DFT (r2SCAN) run on WAlB MAB phase, neutral V(Al) center finished: net moment change per monovacancy (ΔM_vac) = 0.00 Bohr magnetons
DFT (r2SCAN) run on AlGeO3 [P-31m], neutral V(O) center finished: net moment change per monovacancy (ΔM_vac) = 0.00 Bohr magnetons